According to MACE-MPA-0 (machine-learned potential), InCuO (Cmme) has a cell volume of 211.9 Å³ and a number of formula units Z of 4.
According to r2SCAN, Mo2 Ni1 Rh1 (Pmmm, orthorhombic) has a cell volume (Z = 1) of 54.98 Å³.